We ran PET-OMat-S (machine-learned potential) on CoCu$_2$In$_2$ (P3m1) (at 16 GPa) and found that its volume is 15 Å³/atom.

We ran DFT (r2SCAN) on ZrNiPtZn (I$\bar{4}$m2) and found that its L* (CIELAB colour) is 78, its color coordinate a* is 2, its CIELAB b* is 1 and its C* is 3.

We ran r2SCAN+U on CrUMoO$_6$ (P$\bar{3}$1c) and found that its E above hull is 133 meV/atom and its density ρ is 7.42 g/cc.

When SnH$_4$ (tin tetrahydride) (C2/c) (at 8 GPa) is calculated with rVV10 (remark: without LO-TO splitting), the highest phonon wavenumber at q = 0 (without LO–TO splitting) is 1932 1/cm.

We ran DFT (r2SCAN) on Rh$_2$Cu$_2$Zn$_3$ (R$\bar{3}$m) and found that its reflectance at a wavelength of 450 nm is 52 %, its reflectance at a wavelength of 550 nm is 57 %, its reflectance at a wavelength of 633 nm is 57 % and its reflectance at a wavelength of 650 nm is 57 %.

When C$_{10}$H$_8$Br$_2$CdI$_2$N$_2$ (P2$_1$/c) is calculated with r2SCAN+rVV10, the Br quadrupolar coupling constant C$_Q$ (absolute value) is 573 MHz and the highest Br NQR frequency is 287 MHz.

We ran DFT (r2SCAN) on largely disordered Ti3Pt on amorphous HfO2 with 4.5 O/nm² between them (remark: a learned potential made the glass; this method failed its lab check) and found that its gate electrode EWF is 3.555 eV.

We ran DFT (r2SCAN) on MoP2 (Cmc21) and found that its C$_{11}$ is 319 GPa, its C$_{12}$ is 91.4 GPa, its C$_{13}$ is 104 GPa, its C$_{22}$ is 406 GPa, its C$_{23}$ is 106 GPa and its C$_{33}$ is 315 GPa.

We ran DFT (r2SCAN) on YTa$_2$N$_4$ (Cmcm) and found that its electronic density of states at the Fermi level N(E$_F$) is 0.16 per eV per atom.

We ran DFT (r2SCAN) on YAu2GaAl (P4/nmm) and found that its interband part of Im ε(ω) at a photon energy of 3 eV is 11 and its interband part of Im ε(ω) at a photon energy of 5 eV is 6.9.

When Hf$_4$MnBi$_2$ (I4/mcm) is calculated with DFT (r2SCAN), the electronic density of states at the Fermi level N(E$_F$) is 0.48 per eV per atom.

When CsNaVSe$_3$ (Cmcm) is calculated with r2SCAN+rVV10, the electron band mass is 1.50 m_e.

When GaNb$_3$N$_6$ (Cm) is calculated with DFT (r2SCAN), the total magnetic moment per atom is 0.0 μB per atom.

We ran r2SCAN with HSE06 band edges on Mg$_{\mathrm{Al}}$ in CaAl$_4$S$_7$ (Pmn2$_1$) (site 4b at 0.25 0.84 0.73) and found that its zero-phonon line for electron capture in charge state 0 is 3.23 eV, its Franck-Condon shift d$_{FC}$ for capture of an electron by a center of charge 0 is 0.90 eV, its average phonon energy ⟨ħω⟩ for electron trapping at a defect of charge 0 is 34 meV, its lower bound on the electron–phonon coupling strength (Huang–Rhys S) for electron capture at defect charge 0 is 26.4, its classical electron capture barrier for charge state 0 is 1.51 eV and its PL peak position for radiative electron capture by the 0 charge state is 2.33 eV.

When a Ti$_3$Zr/a-ZrO$_2$ gate stack is calculated with r2SCAN with HSE06 band edges (remark: a learned potential made the glass; doubtful), the Schottky barrier height for holes is 4.19 eV.

We ran r2SCAN+rVV10 on CaMgTe$_2$ (Pmmn) and found that its principal component of the electric field gradient at the calcium site is -0.69 ×10²¹ V/m², its EFG asymmetry parameter η at the Ca site is 0.26, its Ca quadrupolar coupling constant C$_Q$ (absolute value) is 0.679 MHz, its highest Ca NQR frequency is 0.145 MHz, its principal component of the electric field gradient at the magnesium site is 0.62 ×10²¹ V/m² and its EFG asymmetry parameter η at the Mg site is 0.26.